Computed values

formula  symmetry  theory  phonon entropy S_ph(50 K) [J/(mol K)]  phonon entropy S_ph(100 K) [J/(mol K)]  phonon entropy S_ph(200 K) [J/(mol K)]  phonon entropy S_ph(298 K) [J/(mol K)]  phonon entropy S_ph(600 K) [J/(mol K)]  phonon entropy S_ph(1000 K) [J/(mol K)]  measured
PrB₂O₄Cl  P1̄, #2  r²SCAN  11.2  40.8  98.4  144.0  248.0  338.4  -
MnCrF₄  P2₁/c, #14  r2SCAN+U  12.6  44.4  107.4  156.0  252.6  327.6  -
vacancy-ordered double perovskite cesium hexachlorostannate(IV) (Cs2SnCl6)  -  r2SCAN+rVV10  67.5  156.6  283.5  366.3  518.4  632.7  -
silver vanadium trioxide (AgVO₃)  P2₁/m, #11  r²SCAN  17.0  44.0  89.5  125.0  199.5  260.0  -
KAlH4P4O14  P-1  r2SCAN+rVV10  24  82  209  322  602  859  -
ErSCl  Pmmn, #59  r2SCAN+rVV10  14.1  37.5  76.2  103.2  153.3  191.1  -
Er₄Rh₇Sb₆  Im3̄m, #229  r²SCAN  83  253  502  661  952  1168  -
ZrS  P4/nmm  r²SCAN  5.6  18.8  43.0  60.4  93.6  118.8  -
LiN3  C2/m  r²SCAN  3.6  18.0  49.6  74.8  128.0  172.4  standard entropy 71.76 J/(mol K) (298 K)
Pd₂GeO₆  C2/m, #12  r2SCAN+rVV10  7.2  27.0  78.3  131.4  259.2  367.2  -
KMnBr₃  Pnma, #62  r2SCAN+U+rVV10  36.0  93.5  170.0  218.0  304.0  367.5  -
Fe₂F₅·2H₂O  C2/c, #15  r2SCAN+U  18  68  168  248  421  560  -
CaCuMg₃₀O₃₂  P4/mmm, #123  r²SCAN  13  96  486  896  1850  2624  -
cubic spinel Zn2GeO4  Fd-3m  r²SCAN  6.3  30.1  85.4  134.4  239.4  324.1  Zn2GeO4 (R-3): standard entropy 145.12 J/(mol K) (298.15 K)
TiCu₃  Pmmn, #59  r²SCAN  8.0  36.0  87.6  123.6  190.8  241.2  -
CaUO4  R-3m  r²SCAN  6.0  26.4  75.0  117.0  208.8  282.0  standard entropy 121.1 J/(mol K) (298.15 K)
Li3Y3HfS8  R-3m  r²SCAN  34  126  306  436  686  874  -
CuMnTeO₆  P4₂nm, #102  r2SCAN+U  5.4  27.9  90.9  150.3  283.5  392.4  -
MgHg₂S₃  Imm2, #44  r2SCAN+rVV10  54.6  102.0  176.4  229.2  328.8  404.4  -
SrPS₄  P1̄, #2  r2SCAN+rVV10  24.0  64.2  130.8  179.4  275.4  349.8  -
ScInIrO₆  P3̄1c, #163  r²SCAN  9.9  39.6  106.2  166.5  300.6  409.5  -
ZnBeTe₂  I4̄2d, #122  r2SCAN+rVV10  18.4  50.4  98.8  133.2  198.8  248.8  -
layered double perovskite Cs₄Bi₂CdCl₁₂  -  r2SCAN+rVV10  211  439  726  904  1231  1472  -
Bi₃InS₆  R3m, #160  r2SCAN+rVV10  61  149  284  375  544  671  -